Computed values

Compound & Space group & Theory & Result \\
\hline
rhombohedral LaMg₂Pt₄Al & R-3m, no. 166 & r2SCAN & unit cell volume (hexagonal axes, 24 atoms) 439.4 Å³ \\
rhombohedral AcScSe₂ & R3m, no. 160 & r2SCAN & unit cell volume (hexagonal axes) 311.8 Å³; number of formula units Z 3; volume per atom 25.98 Å³ \\